Calculated properties

r2SCAN+rVV10 predicts that RbKCa2Sb2 (space group #99) has a vibrational entropy S_vib at T = 50 K of 52.8 J/(mol K), a vibrational entropy S_vib at T = 100 K of 122.4 J/(mol K), a vibrational entropy S_vib at T = 200 K of 213.6 J/(mol K), a vibrational entropy S_vib at T = 298 K of 270.6 J/(mol K), a vibrational entropy S_vib at T = 600 K of 373.8 J/(mol K) and a vibrational entropy S_vib at T = 1000 K of 450.0 J/(mol K). r2SCAN+U predicts that InVO(PO4) (space group #2) has a vibrational entropy S_vib at T = 50 K of 8.0 J/(mol K), a vibrational entropy S_vib at T = 100 K of 31.2 J/(mol K), a vibrational entropy S_vib at T = 200 K of 85.6 J/(mol K), a vibrational entropy S_vib at T = 298 K of 134.4 J/(mol K), a vibrational entropy S_vib at T = 600 K of 245.6 J/(mol K) and a vibrational entropy S_vib at T = 1000 K of 339.2 J/(mol K). r2SCAN meta-GGA gives Y2GeO5 (space group P21/c) a vibrational entropy S_vib at T = 50 K of 8.0 J/(mol K), a vibrational entropy S_vib at T = 100 K of 36.0 J/(mol K), a vibrational entropy S_vib at T = 200 K of 100.0 J/(mol K), a vibrational entropy S_vib at T = 298 K of 155.2 J/(mol K), a vibrational entropy S_vib at T = 600 K of 275.2 J/(mol K) and a vibrational entropy S_vib at T = 1000 K of 372.0 J/(mol K). r2SCAN meta-GGA predicts that GaAlO3 (space group R32) has a vibrational entropy S_vib at T = 50 K of 1.5 J/(mol K), a vibrational entropy S_vib at T = 100 K of 9.5 J/(mol K), a vibrational entropy S_vib at T = 200 K of 37.0 J/(mol K), a vibrational entropy S_vib at T = 298 K of 66.5 J/(mol K), a vibrational entropy S_vib at T = 600 K of 137.0 J/(mol K) and a vibrational entropy S_vib at T = 1000 K of 196.5 J/(mol K). r2SCAN meta-GGA gives Nd3TaO7 (space group #20) a vibrational entropy S_vib at T = 50 K of 21 J/(mol K), a vibrational entropy S_vib at T = 100 K of 70 J/(mol K), a vibrational entropy S_vib at T = 200 K of 169 J/(mol K), a vibrational entropy S_vib at T = 298 K of 251 J/(mol K), a vibrational entropy S_vib at T = 600 K of 420 J/(mol K) and a vibrational entropy S_vib at T = 1000 K of 556 J/(mol K). r2SCAN meta-GGA gives La2ZnTi2O8 (space group #115) a vibrational entropy S_vib at T = 50 K of 17 J/(mol K), a vibrational entropy S_vib at T = 100 K of 66 J/(mol K), a vibrational entropy S_vib at T = 200 K of 178 J/(mol K), a vibrational entropy S_vib at T = 298 K of 270 J/(mol K), a vibrational entropy S_vib at T = 600 K of 469 J/(mol K) and a vibrational entropy S_vib at T = 1000 K of 628 J/(mol K). r2SCAN meta-GGA predicts that Tl2SnO3 (space group #62) has a vibrational entropy S_vib at T = 50 K of 37.8 J/(mol K), a vibrational entropy S_vib at T = 100 K of 79.8 J/(mol K), a vibrational entropy S_vib at T = 200 K of 144.0 J/(mol K), a vibrational entropy S_vib at T = 298 K of 192.0 J/(mol K), a vibrational entropy S_vib at T = 600 K of 288.0 J/(mol K) and a vibrational entropy S_vib at T = 1000 K of 362.4 J/(mol K). r2SCAN meta-GGA predicts that PdB2O4 (space group #122) has a vibrational entropy S_vib at T = 50 K of 2.1 J/(mol K), a vibrational entropy S_vib at T = 100 K of 11.9 J/(mol K), a vibrational entropy S_vib at T = 200 K of 40.6 J/(mol K), a vibrational entropy S_vib at T = 298 K of 70.7 J/(mol K), a vibrational entropy S_vib at T = 600 K of 153.3 J/(mol K) and a vibrational entropy S_vib at T = 1000 K of 231.0 J/(mol K).